Computed values

wurtzite CuCl in P63mc by MACE-MPA-0 (machine-learned potential) -> conventional cell volume (4 atoms) 80.21 Å³
CdO (cadmium oxide) in P3m1, no. 156 by PET-OMat-S (machine-learned potential) -> unit cell volume (Z = 6) 205.0 Å³, volume per atom 17.09 Å³
Mg2Pb2As2O8ClF in C2, no. 5 by r2SCAN -> unit cell volume (Z = 2) 462.9 Å³
Sr3Bi3Ge3O2H2Se9F in C2/m, no. 12 by r²SCAN+rVV10 -> unit cell volume (92 atoms) 2193 Å³, volume per atom 23.84 Å³
CdGa18P18S in P1 by r²SCANh -> unit-cell volume 776.3 Å³, number of atoms in the cell 38, volume per atom 20.43 Å³
B1 CaS by PBE -> conventional cell volume (8 atoms) 186.8 Å³
Cr-Fe-Al-Ga compound Cr4Fe8Al3Ga in P-43m, no. 215 by MACE-MPA-0 (machine-learned potential) -> cell volume 198.2 Å³, number of atoms in the cell 16, volume per atom 12.39 Å³
Ag3BiO4 in I-42m by MS1 -> volume of the unit cell (16 atoms) 282.0 Å³
Ca3SrGe2O8 in Pm, no. 6 by LDA -> unit cell volume 166.7 Å³, number of atoms in the cell 14, volume per atom 11.91 Å³
BaAu2SnTe4 (barium gold tin telluride) in I222, no. 23 by r²SCAN+rVV10 -> volume of the conventional unit cell 547.5 Å³, number of atoms in the cell 16, volume per atom 34.22 Å³
VTaCN in R3m, no. 160 by AM05 -> cell volume V (hexagonal axes, 12 atoms) 117.6 Å³, volume per atom 9.800 Å³
Ba5SrO10C2 in P1, no. 1 by r2SCAN -> unit-cell volume (18 atoms) 274.5 Å³
Mg-Ru-Ga compound Mg2RuGa in P63/mmc, no. 194 by TM -> conventional cell volume (Z = 2) 137.8 Å³
Ca3In2O6 (calcium indium oxide) in Pmc21, no. 26 by r²SCAN+U -> volume of the unit cell 583.4 Å³, number of formula units Z 4
GaVO4 in I41/amd by PET-MAD-S 1.6+D3(BJ) (machine-learned potential) -> unit cell volume (24 atoms) 273.0 Å³, volume per atom 11.37 Å³
Ag-Au-Al compound Ag4Au4Al in Cm, no. 8 by r2SCAN -> unit cell volume (18 atoms) 307.8 Å³
La-Y-Ag compound LaY2Ag3 in P4/mmm, no. 123 by r2SCAN -> volume of the unit cell (6 atoms) 150.3 Å³
MgCo6Ge6 (magnesium cobalt germanide) in P6/mmm, no. 191 by PET-OMat-S (machine-learned potential) -> unit cell volume 171.8 Å³, number of formula units Z 1
Ta5Sn in Cmmm by MACE-MPA-0 (machine-learned potential) -> cell volume 224.9 Å³, number of atoms in the cell 12, volume per atom 18.74 Å³
face-centered cubic Sr by r2SCAN -> volume of the conventional unit cell 227.3 Å³, number of atoms in the cell 4, volume per atom 56.82 Å³
KSbP2S6 in P21 by PBE -> unit cell volume 539.2 Å³, number of formula units Z 2, volume per atom 26.96 Å³
BaAg2GeSe4 in I222, no. 23 by HSE06 -> unit cell volume (16 atoms) 437.8 Å³
Na-Ba-Cd-Bi compound NaBaCdBi in P4/nmm, no. 129 by r2SCAN -> cell volume 272.3 Å³, number of formula units Z 2, volume per atom 34.04 Å³
Rh-Fe compound Rh4Fe in R-3m, no. 166 by PET-OMat-S (machine-learned potential) -> unit cell volume (hexagonal axes) 205.4 Å³, number of atoms in the cell 15, volume per atom 13.69 Å³
AgZn2GaS4 (silver zinc gallium sulfide) in I-42m, no. 121 by r2SCAN -> unit cell volume (16 atoms) 328.1 Å³
Ge3Hf3N8 in R3, no. 146 by PBEsol -> unit cell volume (hexagonal axes) 560.1 Å³, number of atoms in the cell 42, volume per atom 13.34 Å³
In4AlSb5 in Cm by PET-OMat-S (machine-learned potential) -> volume of the conventional unit cell 703.3 Å³, number of formula units Z 2
In2AlGa3As4Sb2 in Cm by HSE06 -> unit cell volume (Z = 2) 644.5 Å³
Sr2GeO4 in P21/m, no. 11 by vdW-DF2 -> unit-cell volume 238.0 Å³, number of formula units Z 2, volume per atom 17.00 Å³
YCo3B2 (yttrium cobalt boride) in P6/mmm, no. 191 by r2SCAN -> volume of the unit cell (Z = 1) 64.00 Å³
LiPN2 in I-42d by PET-OMat-S+D3(BJ) (machine-learned potential) -> cell volume V 146.4 Å³, number of atoms in the cell 16
Ir-Mg compound Ir3Mg in Cmmm, no. 65 by PBEsol -> volume of the unit cell (Z = 2) 114.2 Å³, volume per atom 14.27 Å³